Q: What does r2SCAN give for a complex of Zr-site Al and O-site C (Al_{Zr}–C_{O}) in monoclinic ZrO₂ in No. 14?
A: The minimum computed energy of the pair at 3.88 Å relative to the pair at its shortest separation (total charge -3) is -0.18 eV, the minimum computed energy of the pair at 4.05 Å relative to the pair at its shortest separation (total charge -3) is 0.05 eV, the minimum computed energy of the pair at 4.27 Å relative to the pair at its shortest separation (total charge -3) is -0.27 eV, the minimum computed energy of the pair at 4.4 Å relative to the pair at its shortest separation (total charge -3) is -0.23 eV, the minimum computed energy of the pair at 4.47 Å relative to the pair at its shortest separation (total charge -3) is 0.03 eV and the minimum computed energy of the pair at 4.52 Å relative to the pair at its shortest separation (total charge -3) is -0.17 eV.